compound & space group & functional & result \\
\hline
Cd$_4$SeO$_3$ & #215 & DFT-PBEsol & volume of the unit cell 149.7 Å³; number of atoms in the cell 8 \\
Li$_2$PbGeBr$_6$ & #146 & r²SCAN+rVV10 & volume of the unit cell (hexagonal axes) 834.9 Å³; number of formula units Z 3; volume per atom 27.83 Å³ \\